Computed values

Formula & Symmetry & Theory & Remark & Result & measured \\
\hline
Pd4Si & Cmmm & DFT (r2SCAN) & - & energy above hull (E$_{hull}$) 20 meV/atom; cohesive energy per atom 4.69 eV atom⁻¹; density of states at the Fermi level 0.37 per eV per atom; unenhanced Sommerfeld coefficient γ 4.30 mJ/(mol K²); density 9.95 g/cm3 & Pd4Si (amorphous): Sommerfeld coefficient 1.55 ×10⁻⁴ k_B/K per atom (specific heat), density 10.25 g/cm³ \\
compound Ni$_{5}$Sb$_{2}$ & - & DFT (r2SCAN) & - & relative volume of formation -19.6 %; formation energy -84.7 kJ/mol; energy above the convex hull of competing phases 13.3 kJ/mol; Young's modulus 156 GPa; bulk modulus (K) 165 GPa; shear modulus 58 GPa & - \\
La$_{0.52}$Al$_{0.48}$O$_{0.93}$N$_{0.38}$ glass & - & r²SCAN+rVV10 & a learned potential made the glass & S$_{vib}$(300 K) 2.48 k_B per atom; energy of zero-point motion 68.6 meV/atom & - \\
cubic erbium gold antimonide (Er$_{3}$Au$_{3}$Sb$_{4}$) & I$\bar{4}$3d, cubic & DFT (r2SCAN) & - & molar heat capacity at constant volume at 50 K 133 J/(mol K); molar heat capacity at constant volume at 100 K 206 J/(mol K); molar heat capacity at constant volume at 200 K 237 J/(mol K); molar heat capacity at constant volume at 298 K 244 J/(mol K); molar heat capacity at constant volume at 600 K 248 J/(mol K); molar heat capacity at constant volume at 1000 K 249 J/(mol K) & - \\
monoclinic Ni$_{2}$Pt$_{4}$Cu$_{5}$ intermetallic & P2/m, monoclinic & DFT (r2SCAN) & - & energy above hull (E$_{hull}$) 88 meV/atom; cohesive energy per atom 4.75 eV atom⁻¹; density of states at the Fermi level 0.63 per eV per atom; unenhanced Sommerfeld coefficient γ 16.4 mJ/(mol K²); density 14.06 g/cm3; ΔE$_{f}$ with SOC -0.058 eV atom⁻¹ & - \\
MnGe(BO3)2 & R-3 & r²SCAN+U & - & molar heat capacity at constant volume at 50 K 12 J/(mol K); molar heat capacity at constant volume at 100 K 48 J/(mol K); molar heat capacity at constant volume at 200 K 111 J/(mol K); molar heat capacity at constant volume at 298 K 152 J/(mol K); molar heat capacity at constant volume at 600 K 209 J/(mol K); molar heat capacity at constant volume at 1000 K 232 J/(mol K) & - \\
ZrRuSb & F-43m & DFT (r2SCAN) & - & S$_{vib}$ at 50 K 11.4 J/(mol K); S$_{vib}$ at 100 K 39.3 J/(mol K); S$_{vib}$ at 200 K 82.5 J/(mol K); S$_{vib}$ at 298 K 110.4 J/(mol K); S$_{vib}$ at 600 K 161.7 J/(mol K); S$_{vib}$ at 1000 K 199.8 J/(mol K) & - \\
amorphous Ta70Si30 oxide & - & r²SCAN+rVV10 & a learned potential made the glass & S$_{vib}$(300 K) 2.24 k_B per atom; energy of zero-point motion 80.8 meV/atom & - \\
orthorhombic YZr intermetallic & Cmcm, orthorhombic & DFT (r2SCAN) & - & energy above hull (E$_{hull}$) 75 meV/atom; cohesive energy per atom 4.83 eV atom⁻¹; density of states at the Fermi level 1.01 per eV per atom; unenhanced Sommerfeld coefficient γ 4.74 mJ/(mol K²); density 5.36 g/cm3 & - \\
antiperovskite Sr$_{3}$SnO & Pm$\bar{3}$m, cubic & r²SCAN+rVV10 & - & equilibrium volume at 300 K 27.26 Å^3/atom; mass density at 300 K 4.84 g/cm3; bulk modulus without zero-point or thermal effects 51 GPa; bulk modulus of elasticity at 0 K 50 GPa; bulk modulus of elasticity at 300 K 48 GPa; heat capacity C$_{p}$ at 300 K 121.0 J/(mol K) & density 4.78 g/cm³ (perovskite type) \\
triclinic ZnGa$_{2}$SeS$_{3}$ & P1, triclinic & DFT (r2SCAN) & - & molar heat capacity at constant volume at 50 K 42.7 J/(mol K); molar heat capacity at constant volume at 100 K 91.7 J/(mol K); molar heat capacity at constant volume at 200 K 141.4 J/(mol K); molar heat capacity at constant volume at 298 K 157.5 J/(mol K); molar heat capacity at constant volume at 600 K 170.1 J/(mol K); molar heat capacity at constant volume at 1000 K 172.9 J/(mol K) & - \\
Ga2MoO6 & P42/mnm & r²SCAN, harmonic & - & upper edge divided by lower edge of the lowest-frequency gap in the r2SCAN phonon spectrum (set to 1 without a gap) 1.01; r2SCAN zero-point vibrational energy 70.8 meV/atom; S$_{vib}$(298 K, r2SCAN) 159.3 J/(mol K) & - \\